Simulation summary

Task: estimate the r2SCAN result for Co₅NiB₂ [C2, monoclinic].
Answer: mean distance from Ni to its 2 nearest neighbours 2.066 Å and mean distance from Co to its 2 nearest neighbours 2.113 Å